Simulation summary

- Mg₆ZnGa (Pm3̄, #200): N12-SX volume per atom 20 A^3/atom
- BiCu2Cl6 (C2): r2SCAN+U+rVV10 volume per atom 25 A^3/atom